First-principles data

crystal & space group & functional & remark & result \\
\hline
Nb2WMoSe8 & Pmm2 & optB88-vdW & - & conventional cell volume 268.1 Å³; number of formula units Z 1; volume per atom 22.34 Å³ \\
Ag1 Cu1 Se4 Ti1 Zn1 & I-4 & r2SCAN & - & conventional cell volume (16 atoms) 374.8 Å³ \\
Ag1 S1 Tl1 & P-6m2 & r2SCAN & - & conventional cell volume 73.43 Å³; number of formula units Z 1; volume per atom 24.48 Å³ \\
clogauite (PbBi4Te4S3) & - & optB86b-vdW & - & conventional cell volume (Z = 1) 368.6 Å³; volume per atom 30.72 Å³ \\
Zn2SeTe & Pmc21 & r2SCAN & - & conventional cell volume 204.8 Å³; number of formula units Z 2 \\
CO2-III & Cmce & r2SCAN+D3(BJ) & doubtful: two programs disagree under rVV10 & conventional cell volume (Z = 4) 167.2 Å³ \\
Se2 Te1 Zn3 & C222 & PBEsol & - & conventional cell volume (12 atoms) 261.7 Å³; volume per atom 21.81 Å³ \\
Ge1 N2 O1 Si1 & Cc & r2SCAN & - & conventional cell volume 256.3 Å³; number of formula units Z 4 \\
K3Sb & P63/mmc & r2SCAN & - & conventional cell volume 344.1 Å³; number of formula units Z 2 \\
Al1 Cd1 Cu1 S3 & Cm & r2SCAN & - & conventional cell volume 245.7 Å³; number of formula units Z 2 \\
Pd1 Ru1 Si1 & P-62m & MACE-MPA-0 (machine-learned potential) & - & conventional cell volume 126.3 Å³; number of atoms in the cell 9; volume per atom 14.03 Å³ \\
VZr2N3 & I4/mmm & PBE & - & conventional cell volume (12 atoms) 136.1 Å³ \\